Simulation summary

[r2SCAN+rVV10 and r2SCAN] triclinic SbOF3 (P-1, #2): Froehlich coupling parameter of the electron polaron = 3.54, e⁻ polaron binding energy = 178 meV, conduction-band polaron mass = 1.6 m_e, hole–LO-phonon Fröhlich coupling αh = 14.5, average energy of the polar longitudinal-optic modes = 48 meV
[r2SCAN+SOC] orthorhombic CdBeTe2 (Pmn21, #31), conduction-band electrons: Seebeck coefficient at 900 K and a carrier concentration of 1e+18 cm⁻³ = -593 μV K⁻¹, Seebeck coefficient at 900 K and a carrier concentration of 1e+19 cm⁻³ = -398 μV K⁻¹, Seebeck coefficient at 900 K and a carrier concentration of 1e+20 cm⁻³ = -221 μV K⁻¹, Seebeck coefficient at 900 K and a carrier concentration of 1e+21 cm⁻³ = -113 μV K⁻¹
[r2SCAN+rVV10 with HSE06 band edges] triclinic Rb3Pr3P4S16 (P-1, #2), Pr vacancy, crystallographic site 2i, (x, y, z) = (0.25, 0.47, 1.0) (remark: further charges may be stable): luminescence band width at 300 K for capture of an electron by the defect with charge -2 = 0.47 eV
[r2SCAN+rVV10] amorphous Si52Ge34Al14 oxide (remark: a learned potential made the glass): glass-limit thermal conductivity at 300 K from Cahill's formula = 0.93 W/(m K), Cahill minimum lattice thermal conductivity κ_min at high temperature = 1.0 W/(m K), speed of sound (longitudinal) = 5.05 km s⁻¹, vT = 3.01 km s⁻¹
[r2SCAN] tetragonal Na2CdSnSe4 (I-4, #82), lattice fixed to that of Na2CdSnS4: lowest zone-center optical phonon frequency (negative if imaginary) = 16.95 cm^-1, direction-averaged optical dielectric constant = 4.960, long-wavelength index of refraction (isotropic average) = 2.227, extraordinary minus ordinary refractive index = 0.033
[optPBE-vdW] TiVBr6 (P-31m), on the lattice of HfVBr6: largest atomic spin magnetic moment = 2.236 μB
[HSE06] LaMoO4 (Cmcm): theoretical band-gap energy = 1.90 eV
[r2SCAN+U] Ba2CoGe2O7 (P-421m): rms displacement of Ba along c at 298 K = 0.092 angstrom, rms vibrational amplitude of barium in a direction perpendicular to c at 298 K = 0.096 angstrom, rms displacement of Co along c at 298 K = 0.096 angstrom, rms vibrational amplitude of cobalt in a direction perpendicular to c at 298 K = 0.082 angstrom, rms displacement of Ge along c at 298 K = 0.075 angstrom, rms vibrational amplitude of germanium in a direction perpendicular to c at 298 K = 0.080 angstrom
[r2SCAN+U] rhombohedral RbPb2PuO6 (R3, #146): mean Rb Bader volume = 25.3 Å³, mean Pb Bader volume = 23.4 Å³, mean Pu Bader volume = 13.4 Å³, mean O Bader volume = 16.4 Å³
[r2SCAN] orthorhombic SiSe (Pmna, #53): ε∞ (r2SCAN) = 5.76
[HSE06] rhombohedral MgSc2ZrO6 (R3, #146): theoretical minimum direct energy gap = 6.22 eV
[r2SCAN+SOC] triclinic K6NiSi2O8 (P-1, #2): SOC-induced valence-band spin splitting = 0.00 meV, valence-band spin-splitting coefficient α = 0.00 eV Å, spin splitting of the conduction band = 0.00 meV, spin-splitting coefficient αCB = 0.00 eV Å